DFT results

- ScGaO₃ (P6₃cm, No. 185), Fe_Sc: r2SCAN, against HSE06's band edges depth of the donor charge transition level from the CBM 3.57 eV, min(ET − EV, EC − ET) for the deepest defect level 1.42 eV, acceptor ionization energy 3.80 eV